First-principles data

- InGaAs (In fraction 0.3125)/Al<sub>0.75</sub>Ga<sub>0.25</sub>As<sub>0.6875</sub>Sb<sub>0.3125</sub> interface on GaAs(001): HSE06 with spin–orbit coupling conduction band lineup (second layer measured from the first layer) 0.490 eV, valence band lineup (first layer measured from the second layer) -0.0286 eV, calculated energy gap of the first layer 0.878 eV, calculated energy gap of the second layer 1.34 eV
- Ge/SiGe (Ge fraction 0.5625) interface on Si<sub>0.25</sub>Ge<sub>0.75</sub>(110): HSE06 with spin–orbit coupling conduction band lineup (second layer measured from the first layer) -0.079 eV, valence band lineup (first layer measured from the second layer) 0.391 eV, calculated energy gap of the first layer 0.646 eV, calculated energy gap of the second layer 0.958 eV
- GaPSb (Sb fraction 0.9375)/InAs interface on InAs(001): HSE06 with spin–orbit coupling conduction band lineup (second layer measured from the first layer) -0.829 eV, valence band lineup (first layer measured from the second layer) 0.549 eV, calculated energy gap of the first layer 0.579 eV, calculated energy gap of the second layer 0.300 eV
- YInO<sub>3</sub>/LaInO<sub>3</sub> interface on LaInO<sub>3</sub>(001): a dielectric-dependent hybrid with spin–orbit coupling (remark: this method failed a lab check: barrier for electrons) conduction band lineup (second layer measured from the first layer) 0.293 eV
- β-AlGaO3/β-(Al0.625Ga0.375)2O3 interface on β-(Al0.625Ga0.375)2O3(010): a dielectric-dependent hybrid with spin–orbit coupling conduction band lineup (second layer measured from the first layer) 0.213 eV, calculated energy gap of the first layer 6.453 eV, calculated energy gap of the second layer 6.737 eV
- LaAl<sub>0.75</sub>Y<sub>0.25</sub>O<sub>3</sub>/LaGa<sub>0.5</sub>Sc<sub>0.5</sub>O<sub>3</sub> interface on SrTiO<sub>3</sub>(001): a dielectric-dependent hybrid with spin–orbit coupling (remark: this method failed a lab check: barrier for electrons) conduction band lineup (second layer measured from the first layer) 0.327 eV
- InGaAs (In fraction 0.875)/Al<sub>0.25</sub>Ga<sub>0.75</sub>As<sub>0.1875</sub>Sb<sub>0.8125</sub> interface on GaSb(001): HSE06 with spin–orbit coupling conduction band lineup (second layer measured from the first layer) 0.882 eV, valence band lineup (first layer measured from the second layer) -0.378 eV, calculated energy gap of the first layer 0.218 eV, calculated energy gap of the second layer 0.723 eV
- InAlN (In fraction 0.0625)/AlGaN (Al fraction 0.25) interface on GaN(0001): HSE06 with spin–orbit coupling conduction band lineup (second layer measured from the first layer) -0.711 eV, calculated energy gap of the first layer 4.718 eV, calculated energy gap of the second layer 3.683 eV
- AlGaN (Al fraction 0.625)/InAlN (In fraction 0.25) interface on Al<sub>0.625</sub>Ga<sub>0.375</sub>N(0001): HSE06 with spin–orbit coupling conduction band lineup (second layer measured from the first layer) -0.731 eV, calculated energy gap of the first layer 4.61 eV, calculated energy gap of the second layer 3.55 eV
- In<sub>0.375</sub>Al<sub>0.625</sub>As<sub>0.3125</sub>Sb<sub>0.6875</sub>/In<sub>0.4375</sub>Ga<sub>0.5625</sub>As<sub>0.3125</sub>Sb<sub>0.6875</sub> interface on GaSb(001): HSE06 with spin–orbit coupling conduction band lineup (second layer measured from the first layer) -0.639 eV, valence band lineup (first layer measured from the second layer) -0.318 eV, calculated energy gap of the first layer 1.219 eV, calculated energy gap of the second layer 0.262 eV
- InAsP (P fraction 0.8125)/In<sub>0.4375</sub>Al<sub>0.3125</sub>Ga<sub>0.25</sub>As interface on InP(001): HSE06 with spin–orbit coupling conduction band lineup (second layer measured from the first layer) 0.113 eV, valence band lineup (first layer measured from the second layer) -0.186 eV, calculated energy gap of the first layer 1.166 eV, calculated energy gap of the second layer 1.094 eV
- MgSe/Hg<sub>0.6875</sub>Zn<sub>0.3125</sub>S<sub>0.75</sub>Se<sub>0.25</sub> interface on InP(001): HSE06 with spin–orbit coupling conduction band lineup (second layer measured from the first layer) -1.869 eV, valence band lineup (first layer measured from the second layer) -0.842 eV, calculated energy gap of the first layer 3.524 eV, calculated energy gap of the second layer 0.814 eV